{"compound": "PdPt3O3Te", "space_group": "Pm", "method": "DFT (PBEsol)", "volume of the conventional unit cell [Å³]": 123.8, "number of atoms in the cell": 8}
{"compound": "orthorhombic SnO", "space_group": "Pnma, orthorhombic", "method": "r2SCAN+rVV10", "unit cell volume (Z = 4) [Å³]": 153.0}
{"compound": "tetragonal GaBP2", "space_group": "I-42d, tetragonal", "method": "r2SCAN+rVV10", "conventional cell volume (Z = 4) [Å³]": 245.8, "volume per atom [Å³]": 15.36}
{"compound": "rhombohedral InGa4As2Sb3", "space_group": "R3m, rhombohedral", "method": "PET-OMat-S (machine-learned potential)", "unit cell volume (hexagonal axes, 30 atoms) [Å³]": 860.5}
{"compound": "orthorhombic TaNbAl6", "space_group": "Amm2, orthorhombic", "method": "PET-OMAD-S (machine-learned potential)", "unit-cell volume [Å³]": 749.5, "number of formula units Z": 6}
{"compound": "orthorhombic AgAl", "space_group": "Pmma, orthorhombic", "method": "PET-OMAD-S (machine-learned potential)", "unit cell volume [Å³]": 64.52, "number of formula units Z": 2}
{"compound": "monoclinic Mg2Pd3Zn4", "space_group": "C2/m, monoclinic", "method": "DFT (r2SCAN)", "cell volume (Z = 2) [Å³]": 266.4}
{"compound": "monoclinic GaAlNP", "space_group": "Cc, monoclinic", "method": "vdW-DF", "unit cell volume [Å³]": 257.1, "number of atoms in the cell": 16, "volume per atom [Å³]": 16.07}